With r2SCAN, we obtain for cubic HfRhCuIn (F-43m, #216) an interband imaginary permittivity ε″ at 3 eV of 15 and an interband imaginary permittivity ε″ at 5 eV of 14.
With r2SCAN, we obtain for Sc6CuGa5 (Cmmm) an interband imaginary permittivity ε″ at 0.5 eV of 17, an interband imaginary permittivity ε″ at 0.75 eV of 13, an interband imaginary permittivity ε″ at 1 eV of 18, an interband imaginary permittivity ε″ at 1.25 eV of 30, an interband imaginary permittivity ε″ at 1.5 eV of 34 and an interband imaginary permittivity ε″ at 2 eV of 25.
Calculations on monoclinic LaNiCu11 (C2/m, #12) with r2SCAN yield an interband imaginary permittivity ε″ at 3 eV of 13 and an interband imaginary permittivity ε″ at 5 eV of 5.7.
Calculations on Sr2CaMg2 (P4/mbm) with r2SCAN yield an interband imaginary permittivity ε″ at 3 eV of 2.0 and an interband imaginary permittivity ε″ at 5 eV of 2.6.
With r2SCAN, we obtain for Pd5Zn (C2/m) an interband imaginary permittivity ε″ at 0.5 eV of 104, an interband imaginary permittivity ε″ at 0.75 eV of 63, an interband imaginary permittivity ε″ at 1 eV of 43, an interband imaginary permittivity ε″ at 1.25 eV of 32, an interband imaginary permittivity ε″ at 1.5 eV of 26 and an interband imaginary permittivity ε″ at 2 eV of 17.
Calculations on monoclinic Mg8Au2In (C2/m, #12) with r2SCAN yield an interband imaginary permittivity ε″ at 3 eV of 5.5 and an interband imaginary permittivity ε″ at 5 eV of 1.4.
With r2SCAN, we obtain for NbWMo (Fmm2) an interband imaginary permittivity ε″ at 3 eV of 20 and an interband imaginary permittivity ε″ at 5 eV of 23.
Calculations on ScAuSi (P63mc) with r2SCAN yield an interband imaginary permittivity ε″ at 3 eV of 18 and an interband imaginary permittivity ε″ at 5 eV of 9.4.
With r2SCAN, we obtain for tetragonal ZrNi4B4 (P4_2/nmc, #137) an interband imaginary permittivity ε″ at 0.5 eV of 44, an interband imaginary permittivity ε″ at 0.75 eV of 35, an interband imaginary permittivity ε″ at 1 eV of 42, an interband imaginary permittivity ε″ at 1.25 eV of 26, an interband imaginary permittivity ε″ at 1.5 eV of 19 and an interband imaginary permittivity ε″ at 2 eV of 23.
Calculations on tetragonal Ta2Nb5Al (I4/mmm, #139) with r2SCAN yield an interband imaginary permittivity ε″ at 3 eV of 15 and an interband imaginary permittivity ε″ at 5 eV of 16.
Calculations on Fe4Ni5 (I4/mmm) with r2SCAN yield an interband imaginary permittivity ε″ at 3 eV of 15 and an interband imaginary permittivity ε″ at 5 eV of 5.1.
Calculations on TmZrSb (I4/mmm) with r2SCAN yield an interband imaginary permittivity ε″ at 0.5 eV of 45, an interband imaginary permittivity ε″ at 0.75 eV of 40, an interband imaginary permittivity ε″ at 1 eV of 22, an interband imaginary permittivity ε″ at 1.25 eV of 15, an interband imaginary permittivity ε″ at 1.5 eV of 13 and an interband imaginary permittivity ε″ at 2 eV of 13.
Calculations on Heusler LaCu2In with r2SCAN yield an interband imaginary permittivity ε″ at 3 eV of 7.4 and an interband imaginary permittivity ε″ at 5 eV of 8.9.
With r2SCAN, we obtain for ErMn12 (I-4m2) an interband imaginary permittivity ε″ at 3 eV of 15 and an interband imaginary permittivity ε″ at 5 eV of 8.3.
With r2SCAN, we obtain for orthorhombic NiPt3 (Pmm2, #25) an interband imaginary permittivity ε″ at 0.5 eV of 145, an interband imaginary permittivity ε″ at 0.75 eV of 85, an interband imaginary permittivity ε″ at 1 eV of 49, an interband imaginary permittivity ε″ at 1.25 eV of 36, an interband imaginary permittivity ε″ at 1.5 eV of 32 and an interband imaginary permittivity ε″ at 2 eV of 20.
With r2SCAN, we obtain for V4WMo (F-43m) an interband imaginary permittivity ε″ at 3 eV of 20 and an interband imaginary permittivity ε″ at 5 eV of 15.